DFT results

According to r2SCAN+rVV10, chalcopyrite copper indium telluride has an αV/3 at 300 K of 8.8 ppm/°C, a linear thermal expansivity α averaged over the range 300–1000 K of 9.1 ppm/°C, a coefficient of thermal expansion at 300 K in the full quasiharmonic approximation of 9.3 ppm/°C, a Grüneisen parameter γ at 300 K of 1.01, a thermal pressure coefficient at 300 K of 1.4 MPa/K and a relative volume increase due to zero-point motion of 0.35 % of volume. Experiment gives CuInTe2 (I-42d) a linear thermal expansion coefficient of 7.1 10⁻⁶/K.

At the DFT (r2SCAN) level, CaGe(PO4)2 (C2/c) shows an αV/3 at 300 K of 10.0 ppm/°C, a linear thermal expansivity α averaged over the range 300–1000 K of 11.5 ppm/°C, a coefficient of thermal expansion at 300 K in the full quasiharmonic approximation of 10.5 ppm/°C, a Grüneisen parameter γ at 300 K of 1.03, a thermal pressure coefficient at 300 K of 2.4 MPa/K and a relative volume increase due to zero-point motion of 0.87 % of volume.

At the DFT (r2SCAN) level, delafossite CuGaO2 (R-3m) shows an αV/3 at 300 K of 6.9 ppm/°C, a linear thermal expansivity α averaged over the range 300–1000 K of 8.4 ppm/°C, a coefficient of thermal expansion at 300 K in the full quasiharmonic approximation of 7.0 ppm/°C, a Grüneisen parameter γ at 300 K of 1.14, a thermal pressure coefficient at 300 K of 3.3 MPa/K and a relative volume increase due to zero-point motion of 0.75 % of volume.

According to DFT (r2SCAN), orthorhombic ScPtSi (No. 62) has an αV/3 at 300 K of 8.8 ppm/°C, a linear thermal expansivity α averaged over the range 300–1000 K of 9.4 ppm/°C, a coefficient of thermal expansion at 300 K in the full quasiharmonic approximation of 9.2 ppm/°C, a Grüneisen parameter γ at 300 K of 1.77, a thermal pressure coefficient at 300 K of 4.1 MPa/K and a relative volume increase due to zero-point motion of 0.42 % of volume.

At the DFT (r2SCAN) level, monoclinic Fe2Al9 (No. 14) shows an αV/3 at 300 K of 15.6 ppm/°C, a coefficient of thermal expansion at 300 K in the full quasiharmonic approximation of 18.0 ppm/°C, an electronic contribution to the CTE of -0.2 ppm/°C, a Grüneisen parameter γ at 300 K of 1.83, a thermal pressure coefficient at 300 K of 4.5 MPa/K and a relative volume increase due to zero-point motion of 0.77 % of volume.

At the DFT (r2SCAN) level, tetragonal Ni3Pt (No. 139) shows an αV/3 at 300 K of 11.2 ppm/°C, a linear thermal expansivity α averaged over the range 300–1000 K of 11.9 ppm/°C, a coefficient of thermal expansion at 300 K in the full quasiharmonic approximation of 12.0 ppm/°C, an electronic contribution to the CTE of 0.1 ppm/°C, a Grüneisen parameter γ at 300 K of 2.18 and a thermal pressure coefficient at 300 K of 7.3 MPa/K.

At the DFT (r2SCAN) level, cubic ordered Ga0.75Al0.25P (No. 215) shows an αV/3 at 300 K of 4.9 ppm/°C, a linear thermal expansivity α averaged over the range 300–1000 K of 5.7 ppm/°C, a coefficient of thermal expansion at 300 K in the full quasiharmonic approximation of 4.9 ppm/°C, a Grüneisen parameter γ at 300 K of 0.73, a thermal pressure coefficient at 300 K of 1.3 MPa/K and a relative volume increase due to zero-point motion of 0.47 % of volume.

According to DFT (r2SCAN), delafossite CuScO2 (R-3m) has an αV/3 at 300 K of 3.8 ppm/°C, a linear thermal expansivity α averaged over the range 300–1000 K of 5.3 ppm/°C, a coefficient of thermal expansion at 300 K in the full quasiharmonic approximation of 3.9 ppm/°C, a Grüneisen parameter γ at 300 K of 0.63, a thermal pressure coefficient at 300 K of 1.6 MPa/K and a relative volume increase due to zero-point motion of 0.67 % of volume.

At the DFT (r2SCAN) level, hexagonal La3MnAlS7 (No. 173) shows an αV/3 at 300 K of 10.7 ppm/°C, a linear thermal expansivity α averaged over the range 300–1000 K of 11.3 ppm/°C, a coefficient of thermal expansion at 300 K in the full quasiharmonic approximation of 11.4 ppm/°C, a Grüneisen parameter γ at 300 K of 1.14, a thermal pressure coefficient at 300 K of 1.9 MPa/K and a relative volume increase due to zero-point motion of 0.46 % of volume.

At the r2SCAN+rVV10 level, orthorhombic WTe2 (tungsten ditelluride) (No. 31) shows an αV/3 at 300 K of 6.6 ppm/°C, a linear thermal expansivity α averaged over the range 300–1000 K of 6.5 ppm/°C, a coefficient of thermal expansion at 300 K in the full quasiharmonic approximation of 6.9 ppm/°C, an electronic contribution to the CTE of -0.2 ppm/°C, a Grüneisen parameter γ at 300 K of 0.39 and a thermal pressure coefficient at 300 K of 0.58 MPa/K.

According to DFT (r2SCAN), zircon-type scandium vanadate (No. 141) has an αV/3 at 300 K of 5.7 ppm/°C, a linear thermal expansivity α averaged over the range 300–1000 K of 6.9 ppm/°C, a coefficient of thermal expansion at 300 K in the full quasiharmonic approximation of 5.9 ppm/°C, a Grüneisen parameter γ at 300 K of 1.05, a thermal pressure coefficient at 300 K of 2.7 MPa/K and a relative volume increase due to zero-point motion of 0.65 % of volume. Measurements on ScVO4 (I41/amd) find a linear thermal expansion coefficient of 4.05 10⁻⁶/K (zircon, along a, 293 to 1473 K, high-temperature XRD).

According to DFT (r2SCAN), rhombohedral Sr2Zr7O16 (No. 148) has an αV/3 at 300 K of 7.4 ppm/°C, a linear thermal expansivity α averaged over the range 300–1000 K of 8.6 ppm/°C, a coefficient of thermal expansion at 300 K in the full quasiharmonic approximation of 7.7 ppm/°C, a Grüneisen parameter γ at 300 K of 1.62, a thermal pressure coefficient at 300 K of 4.1 MPa/K and a relative volume increase due to zero-point motion of 0.65 % of volume.